DFT results

formula	space group	case	theory	result	lab value
InNbTaC	P6̄m2	-	r2SCAN	E_hull 27 meV per atom; cohesive energy Ec 6.60 eV/atom; density of states at the Fermi energy 0.40 per eV per atom; unrenormalized Sommerfeld coefficient γ0 3.80 mJ/(mol K²); crystallographic density Dx 10.62 g/cm³; formation energy with SOC -0.500 eV/atom	-
Zr3Co2In2	Cmmm	-	r2SCAN	E_hull 59 meV per atom; cohesive energy Ec 4.81 eV/atom; density of states at the Fermi energy 0.42 per eV per atom; unrenormalized Sommerfeld coefficient γ0 6.86 mJ/(mol K²); crystallographic density Dx 7.75 g/cm³	-
Bi₂RhSr₆	P2₁/c	-	r2SCAN+rVV10	E_hull 82 meV per atom; cohesive energy Ec 3.14 eV/atom; density of states at the Fermi energy 0.20 per eV per atom; unrenormalized Sommerfeld coefficient γ0 4.32 mJ/(mol K²); crystallographic density Dx 4.88 g/cm³; formation energy with SOC -0.623 eV/atom	-
Sn₂Sr₆NSe	Fm3̄m	-	r2SCAN+rVV10	E_hull 91 meV per atom; cohesive energy Ec 3.66 eV/atom; density of states at the Fermi energy 0.62 per eV per atom; unrenormalized Sommerfeld coefficient γ0 14.5 mJ/(mol K²); crystallographic density Dx 4.34 g/cm³; formation energy with SOC -1.051 eV/atom	-
VCsO₃	Pbcm	-	r2SCAN, harmonic	E_ZPE (r2SCAN) 62.9 meV per atom; lattice vibrational entropy (r2SCAN, T = 298 K) 144.0 J/(mol K)	-
CoFeNpP₂	I4̄m2	-	r2SCAN	E_hull 0.0 meV per atom; cohesive energy Ec 4.96 eV/atom; density of states at the Fermi energy 0.33 per eV per atom; unrenormalized Sommerfeld coefficient γ0 3.95 mJ/(mol K²); crystallographic density Dx 9.36 g/cm³; formation energy with SOC -0.830 eV/atom	-
TiMnTe₄	P2/m	-	r2SCAN+rVV10	E_hull 27 meV per atom; cohesive energy Ec 3.66 eV/atom; density of states at the Fermi energy 0.41 per eV per atom; unrenormalized Sommerfeld coefficient γ0 5.82 mJ/(mol K²); crystallographic density Dx 6.25 g/cm³; formation energy with SOC -0.594 eV/atom	-
Co₄Zr₄Y₅	I4/m	-	r2SCAN	E_hull 154 meV per atom; cohesive energy Ec 4.83 eV/atom; density of states at the Fermi energy 0.64 per eV per atom; unrenormalized Sommerfeld coefficient γ0 19.5 mJ/(mol K²); crystallographic density Dx 5.96 g/cm³	-
Ir₈Mg	-	(110) film, around 12 Å thick, {100} surface in the parent cubic setting, substitutional Ru on the outermost Ir sites	PBEsol+DMFT	electronic specific heat coefficient 32.985 mJ/(mol K²)	-
Sn₂Nb	I4/mcm	-	PBEsol+DMFT	electronic specific heat coefficient 5.160 mJ/(mol K²)	-
VTiZr₂N₄	P3m1	-	PBEsol+DMFT	electronic specific heat coefficient 14.256 mJ/(mol K²)	-
InHf₄C₂Se	P6̄m2	-	r2SCAN	E_hull 4 meV per atom; cohesive energy Ec 6.76 eV/atom; density of states at the Fermi energy 0.16 per eV per atom; unrenormalized Sommerfeld coefficient γ0 2.96 mJ/(mol K²); crystallographic density Dx 11.56 g/cm³; formation energy with SOC -1.059 eV/atom	-
Al₉Fe₃La	C2/m	-	r2SCAN	E_hull 18 meV per atom; cohesive energy Ec 4.18 eV/atom; density of states at the Fermi energy 0.35 per eV per atom; unrenormalized Sommerfeld coefficient γ0 10.8 mJ/(mol K²); crystallographic density Dx 4.49 g/cm³	-
Cu₃Ni₂Co₂	Cm	-	PBEsol+DMFT	electronic specific heat coefficient 52.843 mJ/(mol K²)	-
BiInMnZr₃Hf₃	P6̄	(1+1) SL	PBEsol+DMFT	electronic specific heat coefficient 23.598 mJ/(mol K²)	-
RhNbSi	F4̄3m	-	PBEsol	minimum optical phonon frequency ω_min at the Γ point (imaginary modes negative) 252.3 cm⁻¹; isotropically averaged linear thermal expansion coefficient (TEC) at 300 K 5.418 ×10⁻⁶ K⁻¹; mode-averaged Grüneisen parameter at T = 300 K 1.485; CP(T = 300 K) 67.35 J/(mol K); entropy S at T = 298.15 K 75.00 J/(mol K); ne − no 0.000	-
ZnNi₆W	P4/mmm	-	r2SCAN	E_hull 0.0 meV per atom; cohesive energy Ec 4.80 eV/atom; density of states at the Fermi energy 0.14 per eV per atom; unrenormalized Sommerfeld coefficient γ0 2.72 mJ/(mol K²); crystallographic density Dx 11.08 g/cm³; formation energy with SOC -0.123 eV/atom	-
AuNb	Cmme	-	PET-OMAD-S (machine-learned potential)	minimum optical phonon frequency ω_min at the Γ point (imaginary modes negative) 40.79 cm⁻¹; isotropically averaged linear thermal expansion coefficient (TEC) at 300 K 11.39 ×10⁻⁶ K⁻¹; mode-averaged Grüneisen parameter at T = 300 K 2.456; CP(T = 300 K) 49.32 J/(mol K); entropy S at T = 298.15 K 80.36 J/(mol K)	-
SnCuS₃	P2₁/m	-	PBEsol+DMFT	electronic specific heat coefficient 3.590 mJ/(mol K²)	-
hcp Cu	P6₃/mmc	-	r2SCAN	E_hull 9 meV per atom; cohesive energy Ec 3.89 eV/atom; density of states at the Fermi energy 0.31 per eV per atom; unrenormalized Sommerfeld coefficient γ0 0.74 mJ/(mol K²); crystallographic density Dx 9.22 g/cm³	Cu (Fm-3m): Sommerfeld coefficient = 0.687 mJ/(mol K²) (low-temperature calorimetry); Cu (fcc, Fm-3m): cohesive energy = 336 kJ/mol; Cu (phase not stated): density = 8.96 g/cm³ (cubic)
Ge₂ON₂	Cmc2₁	-	r2SCAN	isochoric molar heat capacity at 50 K 10.0 J/(mol K); isochoric molar heat capacity at 100 K 32.5 J/(mol K); isochoric molar heat capacity at 200 K 64.0 J/(mol K); isochoric molar heat capacity at 298 K 83.0 J/(mol K); isochoric molar heat capacity at 600 K 109.5 J/(mol K); isochoric molar heat capacity at 1000 K 118.5 J/(mol K)	-
Pt₄EuB	P6/mmm	-	r2SCAN	E_hull 0.0 meV per atom; cohesive energy Ec 5.95 eV/atom; density of states at the Fermi energy 0.98 per eV per atom; unrenormalized Sommerfeld coefficient γ0 13.86 mJ/(mol K²); crystallographic density Dx 15.83 g/cm³; formation energy with SOC -0.740 eV/atom	-
NiAs-type ScTe	-	-	r2SCAN	entropy S at T = 298.15 K 75.16 J/(mol K)	-
TaMnCoRu	F-43m	-	r2SCAN	E_hull 28 meV per atom; cohesive energy Ec 5.86 eV/atom; density of states at the Fermi energy 0.25 per eV per atom; unrenormalized Sommerfeld coefficient γ0 2.36 mJ/(mol K²); crystallographic density Dx 11.69 g/cm³; formation energy with SOC -0.318 eV/atom	-